Calculations on MgFeRh2C (P4/mmm) with r²SCAN yield a DOS at EF of 0.83 per eV per atom.

Calculations on La3AuSiS7 (P63) with r²SCAN yield a ΔE_hull of 0.0 meV/atom, an atomisation energy per atom of 5.23 eV per atom, a mass density of 5.18 g/cm^3 and a formation energy E_f calculated with spin–orbit coupling (SOC) of -1.851 eV per atom.

Calculations on wurtzite MnO with r²SCAN+U yield an n-type DOS effective mass of 0.35 m0, a NC (300 K) of 5.3e+18 cm⁻³, an E(next same-spin CB) − E(lowest CB) of 2.97 eV, a valence-band hole effective mass of 2.5 m0, a density of states effective mass of holes of 7.3 m0 and a valence band effective density of states Nv at 300 K of 5e+20 cm⁻³.

As measured, BiCu3S3 (P212121) has a formation enthalpy of -209.9 kJ/mol, or -0.3108 eV/atom (298 K, EMF). With OFR2, we obtain for BiCu3S3 (P212121) a ΔEf of -0.24 eV per atom.

Calculations on V4MoCr3 (Pmmm) with r²SCAN (remark: metallic, and in good metals electrons carry most of the heat) yield a B/G ratio of 1.95, a longitudinal sound velocity of 5.61 km/s, a vt of 3.10 km/s, a mean sound velocity vm of 3.45 km/s, a T_Debye of 436 K and a κ_min of 1.2 W/mK.

Calculations on Ga2Bi2SeS (P2/m) (superlattice with a 2 + 2 repeat) with HSE06+D3 yield a mean separation ⟨d⟩ between sulfur and its 3 closest neighbors of 2.400 Å and a mean separation ⟨d⟩ between selenium and its 3 closest neighbors of 2.504 Å.

With r²SCAN+rVV10, we obtain for alpha-CsCl (Pm-3m) a square root of the per-axis mean-square displacement (MSD) of Cs at 298 K of 0.147 Å and a square root of the per-axis mean-square displacement (MSD) of Cl at 298 K of 0.145 Å.

Calculations on Rb2PtBr2F4 (I4/mmm) with r²SCAN yield a volume per atom of 22.2 A^3/atom.

Calculations on TiCu4Zn5 (P4/mmm) with r²SCAN yield a volume per atom of 13.0 A^3/atom.

Calculations on Co2PtPd (P4/mmm) with SevenNet-l3i5 (machine-learned potential) yield a volume per atom of 13.5 A^3/atom.

Calculations on V4Mo3Cr2 (C2/m) with r²SCAN yield a shear elastic modulus of 72.8 GPa, an E of 198 GPa, a Poisson ratio (ν) of 0.36, a mass density of 8.11 g/cm^3, an inverse volume compressibility of 237 GPa and an elastic anisotropy (universal index) of 1.3.

Calculations on Ag2ZrCl6 (R-3) with vdW-DF3-opt1 yield a ΔEf of -1.37 eV per atom.

Calculations on Sc2CuAg (P4/mmm) with r²SCAN yield a scandium 3d density of states at the Fermi energy per eV per scandium atom of 0.83, a copper 3d density of states at the Fermi energy per eV per copper atom of 0.12 and a silver 4d density of states at the Fermi energy per eV per silver atom of 0.054.

Calculations on BeTe (P6_3mc) with DD-r²SCANH with spin-orbit coupling yield an excess of the smallest direct bandgap over the fundamental bandgap at the DD-r2SCANH level of 0.84 eV.

With r²SCAN+SOC, we obtain for Hg2Sn2Se3Te (Amm2) a near-Fermi-level density of states (DOS, window half-width ≈ 0.2 eV) of 0.341 states/eV per atom.

With r²SCAN, we obtain for NbZnAl (Imma) (remark: metallic, and in good metals electrons carry most of the heat) a B/G ratio of 1.31, a longitudinal sound velocity of 6.83 km/s, a vt of 4.20 km/s, a mean sound velocity vm of 4.64 km/s, a T_Debye of 558 K and a κ_min of 1.4 W/mK.